Calculated properties

PBEsol predicts that Mg4Nb2Se9 (No. 176) has a unit-cell volume of 699.7 Å³ and a number of formula units Z of 2.
r2SCAN predicts that K3CrPu2S6 (No. 12) has a unit-cell volume (Z = 2) of 603.4 Å³ and a volume per atom of 25.14 Å³.
PBEsol predicts that InGaAl2Sb4 (No. 25) has a unit-cell volume of 242.7 Å³ and a number of formula units Z of 1.
PBEsol gives Ti2Ta5 (No. 139) a unit-cell volume of 242.8 Å³, a number of atoms in the cell of 14 and a volume per atom of 17.34 Å³.
r2SCAN+U predicts that MgMoO3 (No. 62) has a unit-cell volume (Z = 4) of 214.0 Å³.
HSE06 gives BeCd4Se5 (No. 82) a unit-cell volume of 521.0 Å³ and a number of formula units Z of 2.
vdW-DF3-opt2 predicts that Bi2GeTe4 (R-3m) has a unit-cell volume (hexagonal axes) of 678.5 Å³, a number of atoms in the cell of 21 and a volume per atom of 32.31 Å³.
PBEsol gives zinc-blende MgSe (F-43m) a unit-cell volume of 209.2 Å³ and a number of formula units Z of 4.
r2SCAN+U gives FeV2(PO4)3 (P-1) a unit-cell volume (Z = 2) of 433.1 Å³.
r2SCAN predicts that cherepanovite (rhodium monoarsenide) has a unit-cell volume of 124.9 Å³ and a number of atoms in the cell of 8.
PBE gives CsRu2Se2 (No. 139) a unit-cell volume of 243.5 Å³ and a number of atoms in the cell of 10.
PBE predicts that TiMo (Pm-3m) has a unit-cell volume of 31.94 Å³ and a number of atoms in the cell of 2.